Simulation summary

LDA gives zinc-blende GeSi (F-43m, #216) (-0.8% biaxial strain in the (001) plane) a lowest optical phonon at the zone centre (negative if imaginary) of 421.2 cm⁻¹.
MEAM (force field) gives Cu3Pt (Pm-3m, #221) (+1.2% uniaxial strain along [001]) a lowest optical phonon at the zone centre (negative if imaginary) of 104.6 cm⁻¹.